PET-OMat-S (machine-learned potential) gives TiAg [Fd-3m] a ΔE relative to the R-3m configuration of 117.4 meV/atom.